PBEsol with the coupling to phonons run on SrAu5 [P6/mmm, no. 191] finished: electronic heat capacity coefficient γel = 5.78 mJ/(mol K²)
r2SCAN run on Ca(IO3)(OH) [P1, no. 1] finished: calculated density = 3.42 g cm⁻³, signed distance to the hull of all other phases (positive above) = 55 meV per atom, cohesive energy Ec = 3.83 eV atom⁻¹
phonons alone in r²SCAN, at 300 K run on Li2CuAlSi2 [P-4m2, no. 115] finished: electron mean free path λ at 300 K (r2SCAN) = 11.5 nm
r2SCAN run on EuRhSi [P4/nmm, no. 129] finished: magnetic moment = 0.00 μ_B/atom
HSE06 run on CaPr2S4 [I-42d, no. 122] (remark: 4f levels left out) finished: theoretical energy gap = 2.86 eV
r2SCAN run on LuPt [Cmcm, no. 63] finished: theoretical energy gap = 0.00 eV
r²SCAN+rVV10 run on Sr2Cu3O4Cl2 [I4/mmm, no. 139] finished: calculated density = 4.50 g cm⁻³, signed distance to the hull of all other phases (positive above) = 41 meV per atom, cohesive energy Ec = 4.57 eV atom⁻¹
r²SCAN+rVV10 run on Ta3MoSiP3 [Pmm2, no. 25] finished: volume = 15.5 A^3/atom